Computed values

1. TlSe-type thallium indium disulfide (I4/mcm): r²SCAN+rVV10 unit cell volume 404.8 Å³, number of atoms in the cell 16
2. hexagonal diamond (carbon): revPBE cell volume (4 atoms) 23.09 Å³
3. Mn2Sc2O7 (Fd-3m): r²SCAN+U unit cell volume 881.8 Å³, number of formula units Z 8
4. tetragonal Pd₂Ta₃ (I4/mmm): EAM (force field) unit cell volume 173.2 Å³, number of formula units Z 2, volume per atom 17.32 Å³
5. tetragonal ordered Cd₀.₄Hg₀.₄Zn₀.₂S (I4̄m2): MACE-MPA-0 (machine-learned potential) conventional cell volume 505.6 Å³, number of atoms in the cell 20
6. hexagonal antiperovskite Ba₃NSb (P6₃/mmc): vdW-DF-C09 unit cell volume 315.6 Å³, number of atoms in the cell 10, volume per atom 31.56 Å³
7. orthorhombic Ir₃Co₅Mo₈ (Fmm2): DFT (r2SCAN) unit cell volume 867.2 Å³, number of atoms in the cell 64
8. α-germanium selenide: rev-vdW-DF2 volume of the unit cell (Z = 4) 187.1 Å³
9. cuprite (cuprous oxide): r²SCAN+rVV10 unit cell volume (6 atoms) 75.66 Å³
10. Mg2GaVP4 (I-4): DFT (r2SCAN) unit cell volume 352.6 Å³, number of formula units Z 2
11. HfTa2CN2 (P3m1): DFT (r2SCAN) unit-cell volume 66.90 Å³, number of atoms in the cell 6
12. trigonal WTiHfN₃ (P3m1): PET-OMAD-S (machine-learned potential) unit cell volume (6 atoms) 61.38 Å³